DFT results

V6Mn4CoPd (I4/mmm) was studied in PET-OMat-S (machine-learned potential), where its unit cell volume equals 297.5 Å³, its number of formula units Z equals 2 and its volume per atom equals 12.40 Å³.
scandium selenide (Sc3Se) (Cmcm) was studied in HISS+SOC, where its cell volume V (Z = 4) equals 341.9 Å³ and its volume per atom equals 21.37 Å³.
hexagonal-diamond Ge was studied in Tersoff (force field), where its conventional cell volume equals 90.51 Å³, its number of atoms in the cell equals 4 and its volume per atom equals 22.63 Å³.
calcium indium telluride (CaIn2Te4) (I422) was studied in DFT-PBEsol, where its unit-cell volume (14 atoms) equals 456.0 Å³.